Computed values

Formula	Symmetry	Theory	Result
Sc2ZrZn5	I4/mmm	DFT (r2SCAN)	ε_2^inter(0.5 eV) 54; ε_2^inter(0.75 eV) 50; ε_2^inter(1 eV) 31; ε_2^inter(1.25 eV) 27; ε_2^inter(1.5 eV) 23; ε_2^inter(2 eV) 20
Li2PdAl	F-43m, cubic	DFT (r2SCAN)	ε_2^inter(3 eV) 3.2; ε_2^inter(5 eV) 6.4